Calculations on TaAl4 (space group I4/m) with LDA yield a volume of the unit cell of 156.8 Å³ and a number of atoms in the cell of 10.
Calculations on Co$_2$Pt$_3$Ni$_3$ (space group Pmmm, no. 47) with PET-OMat-S (machine-learned potential) yield a conventional cell volume (8 atoms) of 102.2 Å³ and a volume per atom of 12.77 Å³.
Calculations on YRhPdGe$_2$ (space group I$\bar{4}$m2, no. 119) with r2SCAN yield a unit-cell volume (10 atoms) of 177.1 Å³ and a volume per atom of 17.71 Å³.
With r2SCAN+rVV10, we obtain for Cs$_3$Rb$_4$K$_2$As$_3$ (space group P$\bar{3}$m1, no. 164) a volume of the unit cell (Z = 1) of 439.3 Å³.
With r2SCAN, we obtain for alpha-germanium a unit-cell volume of 183.1 Å³ and a number of atoms in the cell of 8.
Calculations on AlInGa₄P₄Sb₂ (space group P1, No. 1) with r2SCAN yield a unit cell volume of 285.2 Å³ and a number of formula units Z of 1.
With r2SCAN, we obtain for TaRh$_3$ (space group P6$_3$/mmc, no. 194) a unit cell volume (Z = 2) of 115.4 Å³ and a volume per atom of 14.42 Å³.
With PET-OMat-S (machine-learned potential), we obtain for MoRhCo$_6$ (space group P4/mmm, no. 123) a cell volume V of 93.08 Å³, a number of atoms in the cell of 8 and a volume per atom of 11.63 Å³.
Calculations on TaNb$_6$WC$_4$ (space group P3m1, no. 156) with r2SCAN yield a unit cell volume (12 atoms) of 166.3 Å³.
Calculations on hexagonal tungsten carbide (space group P$\bar{6}$m2, no. 187) with LDA yield a unit cell volume (Z = 1) of 20.41 Å³ and a volume per atom of 10.20 Å³.
Calculations on sodium stannate trihydrate (Na$_2$Sn(OH)$_6$) (space group R$\bar{3}$, no. 148) with r2SCAN+rVV10 yield a unit-cell volume (hexagonal axes, 45 atoms) of 416.2 Å³ and a volume per atom of 9.250 Å³.
With r2SCAN, we obtain for ordered ZnS$_{0.6}$Te$_{0.4}$ (space group Imm2, no. 44) a unit cell volume (20 atoms) of 457.0 Å³.
With PBEsol, we obtain for MgCdSi2As4 (space group I-4) a volume of the unit cell of 376.9 Å³ and a number of formula units Z of 2.
With SevenNet-l3i5 (machine-learned potential), we obtain for In$_2$NP (space group P3m1, no. 156) a cell volume V of 82.51 Å³ and a number of formula units Z of 1.
With rVV10, we obtain for UPt$_4$Ag (space group F$\bar{4}$3m, no. 216) a unit-cell volume (24 atoms) of 441.3 Å³ and a volume per atom of 18.39 Å³.
With PET-OMAD-S (machine-learned potential), we obtain for Sr2ZnSi (space group Amm2) a unit cell volume of 227.6 Å³, a number of atoms in the cell of 8 and a volume per atom of 28.45 Å³.
Calculations on InScN2 (space group P4/mmm) with PBE yield a unit cell volume of 49.63 Å³, a number of formula units Z of 1 and a volume per atom of 12.41 Å³.
With r2SCAN, we obtain for NaLiO (space group P4/nmm, no. 129) a volume of the unit cell of 59.46 Å³ and a number of atoms in the cell of 6.
With PBEsol, we obtain for ordered Sc$_{0.75}$Al$_{0.25}$N (space group R$\bar{3}$m, no. 166) a volume of the unit cell (hexagonal axes) of 250.5 Å³, a number of atoms in the cell of 24 and a volume per atom of 10.44 Å³.
Calculations on LiAgAlBS$_4$ (space group I$\bar{4}$, no. 82) with r2SCAN yield a volume of the conventional unit cell of 291.2 Å³ and a number of formula units Z of 2.
Calculations on TaAl (space group Cmmm, no. 65) with PET-MAD-S 1.6 (machine-learned potential) yield a cell volume of 65.73 Å³ and a number of atoms in the cell of 4.
With PBE+U, we obtain for EuNi$_{10}$Ga$_3$ (space group Fmm2, no. 42) a conventional cell volume of 1486 Å³, a number of atoms in the cell of 112 and a volume per atom of 13.27 Å³.
With PBEsol, we obtain for Pb$_3$SnS$_2$Se$_2$ (space group Pmm2, no. 25) a cell volume V (8 atoms) of 212.4 Å³.
Calculations on GdN (space group Fm-3m) with r2SCAN0 yield a unit cell volume of 123.4 Å³ and a number of formula units Z of 4.
Calculations on La$_2$Ru$_3$CoAl$_4$ (space group P$\bar{4}$m2, no. 115) with PET-OMat-S (machine-learned potential) yield a volume of the unit cell (Z = 1) of 189.6 Å³.
Calculations on SrCuPb (space group P6$_3$/mmc, no. 194) with PBEsol yield a volume of the unit cell (Z = 2) of 157.3 Å³.
With r2SCAN+rVV10, we obtain for Ba$_2$SrS$_3$ (space group P$\bar{3}$m1, no. 164) a unit cell volume (Z = 1) of 184.6 Å³.
With r2SCAN, we obtain for ScHfAu$_4$Si$_2$ (space group Amm2, no. 38) a cell volume (16 atoms) of 278.9 Å³.
With HSE06+D3, we obtain for tetragonal bismuth oxyiodide a unit cell volume of 139.3 Å³ and a number of atoms in the cell of 6.
Calculations on Cu2ZnSnS4 (space group I-4) with optB86b-vdW yield a unit cell volume (16 atoms) of 320.1 Å³.
Calculations on CsCu$_2$F$_3$ (space group Immm, no. 71) with r2SCAN yield a conventional cell volume of 201.6 Å³ and a number of formula units Z of 2.
Calculations on L12 Fe3Pt (space group Pm-3m) with PBE yield a unit cell volume of 52.18 Å³ and a number of atoms in the cell of 4.